First-principles data

Pb2Br2ICl [Pm] by HSE (remark: doubtful: it includes the strain energy of another functional's geometry) → enthalpy of mixing ΔH_mix from the P21/m end members PbBrI and PbBrCl 12.76 meV/atom